Computed values

Sc3SbTe3 (I4132, no. 214) by r²SCAN+rVV10 => heat capacity at constant volume (50 K) 66.5 J/(mol K), heat capacity at constant volume (100 K) 124.6 J/(mol K), heat capacity at constant volume (200 K) 158.9 J/(mol K), heat capacity at constant volume (298 K) 167.3 J/(mol K), heat capacity at constant volume (600 K) 172.9 J/(mol K), heat capacity at constant volume (1000 K) 173.6 J/(mol K)
Rh4Co2Al3Pt3 (Cmmm, no. 65), (1,1) superlattice by PBEsol+DMFT => Sommerfeld coefficient γ 84.25 mJ/(mol K²)
Ba2Pt4Ge3Bi (P-4m2) by r2SCAN => hull distance 70 meV atom⁻¹, crystal binding energy relative to isolated atoms 4.81 eV atom⁻¹, density of states at the Fermi level 0.47 per eV per atom, bare electronic specific heat coefficient γ 11.2 mJ/(mol K²), calculated density 11.08 g/cc, E_form (SOC) -0.702 eV atom⁻¹
Ge3C (R3m, no. 160) by PBEsol => lowest zone-centre optic mode frequency (negative when imaginary) 80.44 1/cm, mean coefficient of linear thermal expansion at T = 300 K 5.958 ppm/°C, linear thermal expansion coefficient perpendicular to the c axis at 300 K 3.935 ppm/°C, α_c at 300 K 10.01 ppm/°C, mode-averaged Grüneisen parameter at T = 300 K 0.768, heat capacity at 300 K under constant pressure 85.60 J/(mol K)
Sr4Ca3Pd2 (C2/m, no. 12) by r2SCAN => hull distance 41 meV atom⁻¹, crystal binding energy relative to isolated atoms 2.72 eV atom⁻¹, density of states at the Fermi level 0.54 per eV per atom, bare electronic specific heat coefficient γ 11.52 mJ/(mol K²), calculated density 3.29 g/cc
La3Ag3Au (Imm2, no. 44) by r2SCAN => hull distance 48 meV atom⁻¹, crystal binding energy relative to isolated atoms 3.82 eV atom⁻¹, density of states at the Fermi level 0.81 per eV per atom, bare electronic specific heat coefficient γ 13.37 mJ/(mol K²), calculated density 8.23 g/cc, E_form (SOC) -0.423 eV atom⁻¹
Pt4NiCu5 (P4/mmm, no. 123), +2% isotropic strain within the (001) plane by PBEsol+DMFT => Sommerfeld coefficient γ 26.99 mJ/(mol K²)
Y2TaRuSi2 (P-4m2) by r2SCAN => hull distance 75 meV atom⁻¹, crystal binding energy relative to isolated atoms 6.02 eV atom⁻¹, density of states at the Fermi level 0.55 per eV per atom, bare electronic specific heat coefficient γ 7.80 mJ/(mol K²), calculated density 7.28 g/cc, E_form (SOC) -0.720 eV atom⁻¹
Sc2BiP (P63/mmc, no. 194) by r2SCAN => hull distance 31 meV atom⁻¹, crystal binding energy relative to isolated atoms 4.67 eV atom⁻¹, density of states at the Fermi level 0.44 per eV per atom, bare electronic specific heat coefficient γ 4.16 mJ/(mol K²), calculated density 6.05 g/cc, E_form (SOC) -1.235 eV atom⁻¹
Co2Pt2NiAl5 (Amm2, no. 38), +1.2% [010] uniaxial strain by PBEsol+DMFT => Sommerfeld coefficient γ 12.88 mJ/(mol K²)
V3MnRh6 (P21/m, no. 11) by r2SCAN => hull distance 39 meV atom⁻¹, crystal binding energy relative to isolated atoms 5.39 eV atom⁻¹, density of states at the Fermi level 0.66 per eV per atom, bare electronic specific heat coefficient γ 15.6 mJ/(mol K²), calculated density 10.09 g/cc
NaTbS2 (R-3m) by r2SCAN => phonon entropy S_ph(50 K) 12.0 J/(mol K), phonon entropy S_ph(100 K) 40.8 J/(mol K), phonon entropy S_ph(200 K) 92.4 J/(mol K), phonon entropy S_ph(298 K) 128.4 J/(mol K), phonon entropy S_ph(600 K) 195.6 J/(mol K), phonon entropy S_ph(1000 K) 246.0 J/(mol K)
LaPdAl4Ge2 (R-3m, no. 166) by r2SCAN => hull distance 0.0 meV atom⁻¹, crystal binding energy relative to isolated atoms 4.41 eV atom⁻¹, density of states at the Fermi level 0.20 per eV per atom, bare electronic specific heat coefficient γ 3.68 mJ/(mol K²), calculated density 5.06 g/cc
Hf3PdPt2ZnIn2 (Amm2, no. 38) by r2SCAN => hull distance 0.0 meV atom⁻¹, crystal binding energy relative to isolated atoms 5.34 eV atom⁻¹, density of states at the Fermi level 0.23 per eV per atom, bare electronic specific heat coefficient γ 4.77 mJ/(mol K²), calculated density 13.33 g/cc, E_form (SOC) -0.809 eV atom⁻¹
Zr2Co3Ir (R-3m, no. 166) by r2SCAN => hull distance 36 meV atom⁻¹, crystal binding energy relative to isolated atoms 5.88 eV atom⁻¹, density of states at the Fermi level 0.70 per eV per atom, bare electronic specific heat coefficient γ 9.84 mJ/(mol K²), calculated density 10.27 g/cc, E_form (SOC) -0.433 eV atom⁻¹
LaMg8Ir4 (I4/mmm, no. 139) by r2SCAN => hull distance 86 meV atom⁻¹, crystal binding energy relative to isolated atoms 3.90 eV atom⁻¹, density of states at the Fermi level 0.46 per eV per atom, bare electronic specific heat coefficient γ 14.0 mJ/(mol K²), calculated density 7.61 g/cc, E_form (SOC) -0.346 eV atom⁻¹